Calculated properties

RhZn13 [C2/m], neutral rhodium vacancy (V_Rh), Rh-rich by r2SCAN meta-GGA -> energy of formation with atoms fixed at their unrelaxed positions 2.94 eV, change in total magnetization 0.0 μ_B
Ca2FeAlPO3 [P4/nmm], neutral Fe vacancy, Fe-rich by r2SCAN meta-GGA -> energy of formation with atoms fixed at their unrelaxed positions 1.24 eV, change in total magnetization 2.9 μ_B
Al3TiN4 [Pm-3m], neutral Al vacancy, Al-rich by r2SCAN meta-GGA -> energy of formation with atoms fixed at their unrelaxed positions 1.89 eV
SiV5 [Cmmm], neutral vanadium vacancy (Vac_V), site 2a at 0 0 0, V-rich by r2SCAN meta-GGA -> energy of formation with atoms fixed at their unrelaxed positions 2.27 eV, change in total magnetization 1.2 μ_B
AuCa2Si3Zn4 [P-4m2], neutral gold vacancy (V_Au), Au-rich by r2SCAN meta-GGA -> energy of formation with atoms fixed at their unrelaxed positions 1.47 eV
BaFe2P2 [I4/mmm], neutral P vacancy, P-rich by r2SCAN meta-GGA -> energy of formation with atoms fixed at their unrelaxed positions 3.86 eV, change in total magnetization 0.0 μ_B
cubic SrRuO3 [Pm-3m], neutral O vacancy, O-rich by r2SCAN meta-GGA (remark: Another defect let the crystal relax to a form that is 22 meV per atom lower, so the crystal is unstable at 0 K, and these numbers are for the undistorted form) -> energy of formation with atoms fixed at their unrelaxed positions 4.17 eV
langasite-type BNGS, neutral niobium vacancy (V_Nb), Nb-rich by r2SCAN meta-GGA -> energy of formation with atoms fixed at their unrelaxed positions 18.61 eV, change in total magnetization 1 μ_B
Au5Ca [F-43m], neutral gold vacancy (V_Au), site 4c at 0.25 0.25 0.25, Au-rich by r2SCAN meta-GGA -> energy of formation with atoms fixed at their unrelaxed positions 0.43 eV
AsSY [Pnma], neutral sulfur vacancy (V_S), S-rich by r2SCAN meta-GGA -> energy of formation with atoms fixed at their unrelaxed positions 4.72 eV, change in total magnetization 0.0 μ_B
zirconium digermanide [Cmcm], neutral zirconium vacancy (V_Zr), Zr-rich by r2SCAN meta-GGA -> energy of formation with atoms fixed at their unrelaxed positions 3.49 eV, change in total magnetization 0.0 μ_B
O10Sn2Ti3 [Cmm2], neutral oxygen vacancy (V_O), site 4e at 0 0.19 0.9, O-rich by r2SCAN meta-GGA -> energy of formation with atoms fixed at their unrelaxed positions 5.01 eV, change in total magnetization 0.0 μ_B
TaNiAs [Pnma], neutral Ta vacancy, Ta-rich by r2SCAN meta-GGA -> energy of formation with atoms fixed at their unrelaxed positions 1.13 eV, change in total magnetization 0.0 μ_B
Ag2MgSiTe4 [I-42m], neutral magnesium vacancy (V_Mg), Mg-rich by r2SCAN+rVV10 -> energy of formation with atoms fixed at their unrelaxed positions 3.15 eV
ZrAuGa [P63/mmc], neutral Au vacancy, Au-rich by r2SCAN meta-GGA -> energy of formation with atoms fixed at their unrelaxed positions 2.26 eV, change in total magnetization 0.7 μ_B
Bi2Cr3O8 [P63mc], neutral chromium vacancy (V_Cr), Cr-rich by r2SCAN+U -> energy of formation with atoms fixed at their unrelaxed positions 9.46 eV, change in total magnetization -6 μ_B